Simulation summary

When BaCuFeF₆ (space group P2₁2₁2₁) is calculated with r2SCAN+U, the conventional cell volume (36 atoms) is 534.6 Å³.